DFT results

Tl$_4$Y$_3$PaTe$_8$ in R$\bar{3}$m; r2SCAN+rVV10; size of the spin moment per protactinium atom with spin-orbit interaction included: 1.30 Bohr magnetons
Fe$_5$Pt$_3$ in Cmmm; r2SCAN+DMFT at 600 K with a fixed double counting, paramagnetic, with an assumed rate for phonons; ρ(T = 600 K) calculated within DMFT: 83 μΩ cm; S (DMFT, 600 K): -7.4 μV/K
Mg4Pt5Cu in P4/mmm; DFT-r2SCAN; ħω_p: 6.80 eV; rms electron group velocity at E$_F$: 10.1 ×10⁵ m/s; ρ$_{0λ}$ product: 11.5 ×10⁻¹⁶ Ω m²; ħω_p,min: 6.65 eV; largest principal plasma frequency: 6.87 eV; best-axis ρλ: 10.8 ×10⁻¹⁶ Ω m²
AcP in Fm$\bar{3}$m, temperature: 600, bands: hse06, carriers: electrons, doping: 19; strained cells' stresses (r2SCAN); input longitudinal modulus for the AMSET calculation: 129 GPa
glassy S$_{0.488}$Sb$_{0.24}$Se$_{0.172}$Ga$_{0.1}$; a learned potential; density ρ: 4.128 g cm⁻³; number of atoms per unit volume: 38.013 atoms/nm³
Ba2NdSbO6 in R-3; DFT-r2SCAN; dimensionless Fröhlich hole–phonon coupling constant: 6.91; ⟨ħω_LO⟩: 53 meV
Sc$_4$Rh$_2$PdAu in R$\bar{3}$m; DFT-r2SCAN (remark: metallic, and in good metals electrons carry most of the heat); ratio of bulk modulus to shear modulus: 3.40; v$_l$: 4.76 km s⁻¹; transverse wave speed c$_T$: 2.19 km s⁻¹; Debye sound velocity v$_D$: 2.47 km s⁻¹; Debye temp.: 282 K; minimum lattice contribution to the thermal conductivity: 0.75 W/m·K
Y$_2$O$_2$Se in I4/mmm; DFT-r2SCAN; volume: 18 Å3/atom